Formula	Space group	Functional	Result
GeMgNaSe3	C2/m	r2SCAN+rVV10	unit cell volume (24 atoms) 575.3 Å³
AgBr3INa3	Cm	DFT (r2SCAN)	unit cell volume (16 atoms) 569.2 Å³
Al2Mg2Se5	P-3m1	PBEsol+D3(BJ)	unit cell volume (Z = 1) 198.1 Å³
CaCu2GeS4	I-42m	PBEsol+D3(BJ)	unit cell volume (Z = 2) 304.4 Å³
GaP3Sb2	Immm	PET-OMat-S (machine-learned potential)	unit cell volume (12 atoms) 246.4 Å³
GaIn2P3	Cm	PET-OMAD-S (machine-learned potential)	unit cell volume 565.7 Å³; number of atoms in the cell 24
CuNa2NiO4	P2/m	PET-OMat-S (machine-learned potential)	unit cell volume 84.76 Å³; number of atoms in the cell 8
Ge9Sn	Cm	HSE12s	unit cell volume (20 atoms) 479.7 Å³
MnCoB2	Pmn21	DFT (PBEsol)	unit cell volume (8 atoms) 62.46 Å³
Bi2CsF8Rb	P2/m	DFT (PBEsol)	unit cell volume 226.6 Å³; number of formula units Z 1; volume per atom 18.88 Å³
CoPd3Ti8	P4/mmm	DFT (PBEsol)	unit cell volume (12 atoms) 181.3 Å³
CdO	P3m1	DFT (r2SCAN)	unit cell volume 163.1 Å³; number of formula units Z 5
SSc	P-6m2	MACE-MPA-0 (machine-learned potential)	unit cell volume 36.30 Å³; number of formula units Z 1
rutile O2Ti	P42/mnm	DFT (PBE)	unit cell volume 64.07 Å³; number of atoms in the cell 6
As2Co2Sr	I4/mmm	PET-OMat-S (machine-learned potential)	unit cell volume 183.4 Å³; number of formula units Z 2
B3BiP2	P3m1	hybrid DFT (HSE06)	unit cell volume (Z = 2) 171.1 Å³
LuAlO3	C2/m	MACE-MPA-0 (machine-learned potential)	unit cell volume (Z = 4) 228.5 Å³
Ag2CaLi2P2	R-3m	DFT (PBEsol)	unit cell volume (hexagonal axes) 353.7 Å³; number of formula units Z 3
Br2I4Rb2Tc	C2/m	DFT (r2SCAN)	unit cell volume (18 atoms) 670.7 Å³
FrNbSe4Tl2	I-42m	mBEEF	unit cell volume (Z = 2) 597.4 Å³
Al4CuPd3Zr4	P2/m	EAM (force field)	unit cell volume (Z = 1) 212.9 Å³
Ca2N	R-3m	PBE+D3	unit cell volume (hexagonal axes) 213.8 Å³; number of formula units Z 3
Bi7CoSc	P3	r2SCAN+rVV10	unit cell volume (Z = 6) 1669 Å³
MoSeTe	R3m	PBE+D3(BJ)	unit cell volume (hexagonal axes, 9 atoms) 194.7 Å³
As2Ru2Sr	I4/mmm	DFT (r2SCAN)	unit cell volume 198.9 Å³; number of atoms in the cell 10
MgPd2O3	C2/m	DFT (PBEsol)	unit cell volume (24 atoms) 262.6 Å³
RbY2CuS6	C2/m	r2SCAN+rVV10	unit cell volume (Z = 4) 919.6 Å³; volume per atom 22.99 Å³
AlCo3Cu3	Imm2	DFT (PBEsol)	unit cell volume 157.6 Å³; number of atoms in the cell 14
RhRu2	C2/c	r2SCAN+rVV10	unit cell volume (Z = 4) 161.2 Å³; volume per atom 13.44 Å³
SbZnZr4	P4/mcc	DFT (PBEsol)	unit cell volume 249.5 Å³; number of formula units Z 2
CoF6NaRh	P312	DFT (PBEsol)	unit cell volume (Z = 1) 118.3 Å³; volume per atom 13.14 Å³
Na2SbTe4Y	P2/m	DFT (PBEsol)	unit cell volume (Z = 1) 246.6 Å³; volume per atom 30.83 Å³